Simulation summary

HfFeP (P6̄2m) by r²SCAN → ρλ along the worst axis 75.4 ×10⁻¹⁶ Ω m²
ordered Ge₁.₅Si₁.₅N₄ (C2) by HSE → average distance from the Ge site to its 4 nearest neighbors 1.837 Å
Y₂ZnPtO₆ (P2₁/c) by r²SCAN + SOC → spin-splitting energy ΔE (VB) 0.00 meV, α (VB spin splitting) 0.00 eV Å, energy separation of the spin-split conduction bands 0.00 meV, conduction-band spin-splitting coefficient α 0.00 eV Å
yttrium zirconate (C2/m) by r²SCAN → elastic constant C11 274 GPa, elastic constant C12 99.8 GPa, elastic constant C13 98.2 GPa, elastic constant C22 118 GPa, elastic constant C23 74.6 GPa, elastic constant C33 165 GPa
Sc₄Hf₂Sn₃N₃ (C2/c) by r²SCAN → density of states at the Fermi energy 0.33 per eV per atom
HfVSi (P4/nmm) by r²SCAN → ρλ along the worst axis 29.3 ×10⁻¹⁶ Ω m²
La3Al4Si6 (P-3m1) by r²SCAN → density of states at the Fermi energy 0.34 per eV per atom
Fe₃NiAl₄ (P2/m) by r²SCAN + SOC → m_orb(Ni) for M ∥ b 0.006 μB
alpha-magnesium hydride by r²SCAN → elastic shear modulus 37.9 GPa, Young's modulus 91.7 GPa, Poisson's ratio 0.21, density 1.45 g cm⁻³, bulk modulus under hydrostatic loading 51.6 GPa, universal anisotropy index (5G_V/GR + KV/KR − 6) 0.77 [experiment: density 1.42 g/cm³ (β, rutile type, calculated from unit cell), bulk modulus 45 GPa (TiO2 type)]
Pb2Sn2HgTe5 (Cm) by GGA-PBEsol → lowest q = 0 optical phonon frequency ν_opt (minus sign if imaginary) 16.27 1/cm
Ca₃EuCl₄F₄ (P4mm) by r²SCAN → hull distance 6 meV per atom, cohesive energy Ec 4.94 eV/atom, density 3.83 g cm⁻³
Sr₄RhBi (C2/c) by r²SCAN → Rh local moment 0.08 μB
MoSSe on MoSeTe by r²SCAN+rVV10 with HSE06 band edges (remark: this method failed a lab check: barrier for holes) → VBM of MoSeTe relative to MoSSe 0.546 eV
CsCl-type VFe by r²SCAN+DMFT at 600 K with a fixed double counting, paramagnetic → DMFT gap in the paramagnetic phase 0.0 eV, maximum instantaneous local moment along a single axis (DMFT) 1.88 μB, maximum persistent local magnetic moment along one axis in the paramagnetic state (DMFT) 0.82 μB
Fe₉Co₂Mn (P4/mmm) by r²SCAN → C13 143.9 GPa, C33 244.2 GPa, C44 121.0 GPa, largest local magnetic moment (spin contribution) 3.445 μB, Voigt-Reuss-Hill Poisson ratio ν_VRH 0.289, longitudinal wave velocity of the polycrystalline aggregate 6.078 km/s
ordered Sc₀.₄Ga₀.₆N (Imm2), with the lattice vectors of Sc₂Al₃N₅ by vdW-DF-cx → computed energy gap 2.5 eV